compound, space group, method, remark, result
Ag5(PO4)F2, "Amm2, orthorhombic", HSE06 + spin-orbit coupling, -, "undoped conductivity over relaxation time (a, 900 K) 0.0017 ×10¹⁸ per Ω m s; undoped conductivity over relaxation time (b, 900 K) 0.00076 ×10¹⁸ per Ω m s; undoped conductivity over relaxation time (c, 900 K) 0.0010 ×10¹⁸ per Ω m s"
HfTi2Ni2Pd2As4, Pm, r2SCAN + spin-orbit coupling, "The undoped crystal's own electrons and holes change the coefficient by 10 μV/K or more up to 10²⁰ per cm³ at 300 K, up to 10²¹ at 600 K and up to 10²¹ at 900 K, and the second set's often at heavier doping and lower temperature too. Those values, of which some even have their sign reversed, hang on the overlap, and on giving electrons and holes the same relaxation time. r2SCAN can close a real gap. HSE06 gives these bands no gap", "undoped conductivity over relaxation time (third, 300 K) 5.8 ×10¹⁸ per Ω m s; undoped conductivity over relaxation time (third, 600 K) 8.3 ×10¹⁸ per Ω m s; undoped conductivity over relaxation time (third, 900 K) 10 ×10¹⁸ per Ω m s"
SrInAsO, "P6_3mc, hexagonal", r2SCAN + spin-orbit coupling, -, undoped conductivity over relaxation time (900 K) 0.0012 ×10¹⁸ per Ω m s
hexagonal WO3, P6/mmm, HSE06 + spin-orbit coupling, -, undoped conductivity over relaxation time (900 K) 0.00068 ×10¹⁸ per Ω m s
PrAgPb, "P6_3mc, hexagonal", r2SCAN + spin-orbit coupling, "The undoped crystal's own electrons and holes change the coefficient by 10 μV/K or more up to 10²⁰ per cm³ at 300 K, up to 10²⁰ at 600 K and up to 10²⁰ at 900 K, and the second set's often at heavier doping and lower temperature too. Those values, of which some even have their sign reversed, hang on the overlap, and on giving electrons and holes the same relaxation time. r2SCAN can close a real gap. In the DFT code and without spin-orbit coupling, HSE06 gives these bands no gap", "undoped conductivity over relaxation time (a, 300 K) 51 ×10¹⁸ per Ω m s; undoped conductivity over relaxation time (a, 600 K) 52 ×10¹⁸ per Ω m s; undoped conductivity over relaxation time (a, 900 K) 53 ×10¹⁸ per Ω m s; undoped conductivity over relaxation time (c, 300 K) 19 ×10¹⁸ per Ω m s; undoped conductivity over relaxation time (c, 600 K) 22 ×10¹⁸ per Ω m s; undoped conductivity over relaxation time (c, 900 K) 26 ×10¹⁸ per Ω m s"
monoclinic BaBiO3, "C2/m, monoclinic", r2SCAN + spin-orbit coupling, "The undoped crystal's own electrons and holes change the coefficient by 10 μV/K or more up to 10¹⁸ per cm³ at 300 K, up to 10²⁰ at 600 K and up to 10²⁰ at 900 K, and the second set's often at heavier doping and lower temperature too. Those values, of which some even have their sign reversed, hang on the gap, and on giving electrons and holes the same relaxation time. r2SCAN usually makes a gap too narrow. HSE06 gives these bands a gap of 0.59 eV", "undoped conductivity over relaxation time (best conducting, 300 K) 0.075 ×10¹⁸ per Ω m s; undoped conductivity over relaxation time (best conducting, 600 K) 1.6 ×10¹⁸ per Ω m s; undoped conductivity over relaxation time (best conducting, 900 K) 5.3 ×10¹⁸ per Ω m s; undoped conductivity over relaxation time (second, 300 K) 0.048 ×10¹⁸ per Ω m s; undoped conductivity over relaxation time (second, 600 K) 1.1 ×10¹⁸ per Ω m s; undoped conductivity over relaxation time (second, 900 K) 4.0 ×10¹⁸ per Ω m s"
NbRuP, Pnma, HSE06 + spin-orbit coupling, -, undoped conductivity over relaxation time (300 K) 81 ×10¹⁸ per Ω m s; undoped conductivity over relaxation time (600 K) 82 ×10¹⁸ per Ω m s; undoped conductivity over relaxation time (900 K) 84 ×10¹⁸ per Ω m s
Ba3AlP3, "Cmce, orthorhombic", HSE06 + spin-orbit coupling, -, "undoped conductivity over relaxation time (a, 900 K) 0.00097 ×10¹⁸ per Ω m s; undoped conductivity over relaxation time (b, 900 K) 0.0026 ×10¹⁸ per Ω m s; undoped conductivity over relaxation time (c, 900 K) 0.0031 ×10¹⁸ per Ω m s"
ScAsS3, "Pnma, orthorhombic", HSE06 + spin-orbit coupling, -, "undoped conductivity over relaxation time (a, 900 K) 0.00015 ×10¹⁸ per Ω m s; undoped conductivity over relaxation time (b, 900 K) 0.0027 ×10¹⁸ per Ω m s; undoped conductivity over relaxation time (c, 900 K) 0.00012 ×10¹⁸ per Ω m s"
AuSiAs, "C2, monoclinic", r2SCAN + spin-orbit coupling, "The undoped crystal's own electrons and holes change the coefficient by 10 μV/K or more up to 10¹⁸ per cm³ at 600 K and up to 10¹⁹ at 900 K, and the second set's often at heavier doping and lower temperature too. Those values hang on the gap, and on giving electrons and holes the same relaxation time. r2SCAN usually makes a gap too narrow. HSE06 gives these bands a gap of 0.78 eV", undoped conductivity over relaxation time (300 K) 3.2e-05 ×10¹⁸ per Ω m s; undoped conductivity over relaxation time (600 K) 0.038 ×10¹⁸ per Ω m s; undoped conductivity over relaxation time (900 K) 0.54 ×10¹⁸ per Ω m s
ordered Ba3As0.5P1.5, "R3, rhombohedral", r2SCAN + spin-orbit coupling, "The undoped crystal's own electrons and holes change the coefficient by 10 μV/K or more up to 10¹⁸ per cm³ at 900 K, and the second set's often at heavier doping and lower temperature too. Those values hang on the gap, and on giving electrons and holes the same relaxation time. r2SCAN usually makes a gap too narrow. HSE06 gives these bands a gap of 1.43 eV", undoped conductivity over relaxation time (900 K) 0.012 ×10¹⁸ per Ω m s
SrCd2As2, "P-3m1, trigonal", r2SCAN + spin-orbit coupling, "The undoped crystal's own electrons and holes change the coefficient by 10 μV/K or more up to 10¹⁸ per cm³ at 900 K, and the second set's often at heavier doping and lower temperature too. Those values hang on the gap, and on giving electrons and holes the same relaxation time. r2SCAN usually makes a gap too narrow. HSE06 gives these bands a gap of 0.84 eV", "undoped conductivity over relaxation time (a, 600 K) 0.0066 ×10¹⁸ per Ω m s; undoped conductivity over relaxation time (a, 900 K) 0.11 ×10¹⁸ per Ω m s; undoped conductivity over relaxation time (c, 600 K) 0.0018 ×10¹⁸ per Ω m s; undoped conductivity over relaxation time (c, 900 K) 0.030 ×10¹⁸ per Ω m s"
BaNpO4(OH)·H2O, "P-1, triclinic", r2SCAN + spin-orbit coupling, "The undoped crystal's own electrons and holes change the coefficient by 10 μV/K or more up to 10¹⁸ per cm³ at 900 K, and the second set's often at heavier doping and lower temperature too. Those values hang on the gap, and on giving electrons and holes the same relaxation time. r2SCAN usually makes a gap too narrow. HSE06 gives these bands a gap of 3.18 eV; The holes are so heavy that they may hop rather than move in bands, which the calculation assumes", "undoped conductivity over relaxation time (best conducting, 900 K) 0.0020 ×10¹⁸ per Ω m s; undoped conductivity over relaxation time (second, 900 K) 0.0011 ×10¹⁸ per Ω m s; undoped conductivity over relaxation time (third, 900 K) 0.00039 ×10¹⁸ per Ω m s"
BaLaAgTeS2, "Cmcm, orthorhombic", r2SCAN + spin-orbit coupling, -, undoped conductivity over relaxation time (900 K) 0.00089 ×10¹⁸ per Ω m s
ordered Sb2Se2.25S0.75, "P-1, triclinic", hybrid DFT (HSE06), -, undoped conductivity over relaxation time (900 K) 0.0014 ×10¹⁸ per Ω m s
ZrAl8C7, R-3m, r2SCAN + spin-orbit coupling, "The undoped crystal's own electrons and holes change the coefficient by 10 μV/K or more up to 10²⁰ per cm³ at 300 K, up to 10²¹ at 600 K and up to 10²¹ at 900 K, and the second set's often at heavier doping and lower temperature too. Those values, of which some even have their sign reversed, hang on the overlap, and on giving electrons and holes the same relaxation time. r2SCAN can close a real gap. HSE06 gives these bands a gap of 0.30 eV", "undoped conductivity over relaxation time (a, 300 K) 10 ×10¹⁸ per Ω m s; undoped conductivity over relaxation time (a, 600 K) 20 ×10¹⁸ per Ω m s; undoped conductivity over relaxation time (a, 900 K) 30 ×10¹⁸ per Ω m s"